First-principles data

| Crystal | Space group | Case | Functional | Remark | Result | expt. |
|---|---|---|---|---|---|---|
| PtRh2Al4 | Cmmm, orthorhombic | - | DFT-HSE06 | - | calculated E_g 0.00 eV | - |
| Tm(OH)2Cl | Pnma, orthorhombic | temp. 300 K | r2SCAN+rVV10 | - | κ_L along b in a single 100 nm grain 6.8 W/m-K; lattice contribution to the thermal conductivity along c within one grain of size 100 nm 3.7 W/m-K | - |
| Ca3Pt2Sn4 | C2/m, monoclinic | - | DFT-r2SCAN | - | unscreened Drude plasma frequency ħω_p 3.13 eV; lowest unscreened intraband plasma energy over electric-field directions 2.80 eV; lowest plasmon frequency 12.23 eV; absorptance averaged over the solar spectrum in the opaque limit 47 %; luminous transmittance of a 10 nm thick film 32 %; hyperbolic bandwidth 0.00 eV | - |
| Cd3SeS2 | Fdd2, orthorhombic | - | r2SCAN+rVV10 with HSE06 band edges | - | Fermi-level limit for hole doping measured upward from the top of the valence band -0.07 eV; depth of the n-type pinning level below E_C -0.86 eV | - |
| Ti3Mn | Immm, orthorhombic | - | r2SCAN+DMFT at 600 K with a fixed double counting | - | magnetic-ion contribution to the states at the poorer edge of the DMFT gap (0 if there is no gap or a wide band sets it) 0.00 %; average long-lived magnetic moment of the Mn atoms from DMFT 0.08 μ_B | - |
| La2Rh4PdGe3 | P-4m2, tetragonal | - | DFT-r2SCAN | - | volume per atom 18.6 Å³/atom | - |
| CsBi | P2_1/c, monoclinic | - | r2SCAN+rVV10 | - | E_above_hull 0.0 meV per atom; cohesive energy 2.20 eV per atom; mass density 5.89 g/cm³; formation enthalpy with spin-orbit coupling -0.556 eV per atom | - |
| dipotassium trisulfide (K2S3) | Cmc2_1, orthorhombic | - | DFT-r2SCAN | - | E_f -0.95 eV per atom | formation enthalpy = -474 kJ/mol (orthorhombic) |
| Ca2LaYTe4 | P2/m, monoclinic | - | r2SCAN+rVV10 | - | 450 nm reflectance 21 %; 550 nm reflectance 14 %; 633 nm reflectance 12 %; 650 nm reflectance 11 % | - |
| NiFeInO4 | Pc, monoclinic | - | r2SCAN+U | - | bulk modulus B_0 169 GPa | - |
| BaAg | - | (010)-oriented film, ca. 10 Å thick | DFT-r2SCAN | - | vacuum work function 2.49 eV | - |
| SrMg4Si3 | P4/mmm, tetragonal | - | DFT-r2SCAN | metallic, and in good metals electrons carry most of the heat | Pugh's ductility index (B/G) 1.23; longitudinal speed of sound 6.86 km s⁻¹; S-wave velocity V_S 4.29 km s⁻¹; Debye sound velocity v_D 4.72 km s⁻¹; characteristic Debye temperature Θ 502 K; amorphous limit of the lattice thermal conductivity 1.1 W/m-K | - |
| KBe2B3O7 | C2/c, monoclinic | hole transport | r2SCAN with spin–orbit coupling | - | largest ratio of power factor to scattering time at room temperature 12 ×10¹⁰ W/(m K² s); largest ratio of power factor to scattering time at 600 K 18 ×10¹⁰ W/(m K² s); largest ratio of power factor to scattering time at 900 K 19 ×10¹⁰ W/(m K² s) | - |
| ilmenite-type ZnGeO3 | R-3 | N on O's site | r2SCAN with HSE06 band edges | - | unpaired-spin count for q = +1 2; unpaired-spin count for q = 0 1; unpaired-spin count for q = -1 0.00 | - |
| erbium trichloride (ErCl3) | C2/m, monoclinic | negative charge carriers (e⁻) | r2SCAN with spin–orbit coupling | - | Seebeck coefficient α for a doping density of 1e+18/cm³ at 900 K -768 μV K⁻¹; Seebeck coefficient α for a doping density of 1e+19/cm³ at 900 K -569 μV K⁻¹; Seebeck coefficient α for a doping density of 1e+20/cm³ at 900 K -372 μV K⁻¹; Seebeck coefficient α for a doping density of 1e+21/cm³ at 900 K -180 μV K⁻¹ | - |
| V3MoRh6 | P2_1/m, monoclinic | - | DFT-r2SCAN | - | nearest-neighbour bond length d(V–Rh) 2.59 Å; Rh–Rh nearest-neighbor distance 2.64 Å; nearest-neighbour bond length d(V–Mo) 2.66 Å | - |
| Sc3VO4Cl4 | Fmm2 | - | BEEF-vdW | - | magnetic moment 0.17 μB per atom | - |
| Ca4AsS2Cl | I4/mmm, tetragonal | - | DFT-HSE06 | - | calculated smallest direct gap 2.25 eV; calculated band-gap energy (incl. SOC) 2.17 eV | - |
| ordered Mo0.5W0.5Ge2 | Cmmm, orthorhombic | pressure: 3 GPa | DFT-r2SCAN | - | lowest zone-centre optic mode frequency (negative when imaginary) 132.4 cm^-1 | - |
| Ni3Zn | I4/mmm, tetragonal | - | DFT-r2SCAN | - | E_f -0.11 eV per atom | - |
| Cu2Te2Se5 | C2/m, monoclinic | - | r2SCAN with spin–orbit coupling | The undoped crystal's own electrons and holes change the coefficient by 10 μV/K or more up to 10²¹ per cm³ at 300 K, up to 10²¹ at 600 K and up to 10²¹ at 900 K, and the second set's often at heavier doping and lower temperature too. Those values hang on the overlap, and on giving electrons and holes the same relaxation time. r2SCAN can close a real gap | intrinsic thermopower at room temperature 19 μV K⁻¹; intrinsic thermopower at 600 K 15 μV K⁻¹; intrinsic thermopower at 900 K 12 μV K⁻¹ | - |
| Ca3MnNi8 | R3m, rhombohedral | - | r2SCAN with spin–orbit coupling | - | dimensionless magnetic hardness (κ) 0.59; theoretical maximum energy product 46 kJ/m³; magnetic polarization J (spin only) 0.48 T | - |
| SrZn2P2(10-11)/Ba2SnO4(001) interface | - | - | r2SCAN+rVV10 | - | interfacial work of separation 0.88 J m-2; minimum interfacial distance 2.12 Å; interface dipole barrier 2.47 eV | - |
| CrFe4Co | P4/mmm, tetragonal | - | DFT-r2SCAN | - | shear modulus 93.2 GPa; modulus of elasticity 237 GPa; Poisson ratio 0.27; mass density 7.93 g/cm³; bulk modulus (K) 173 GPa; A_U 0.48 | - |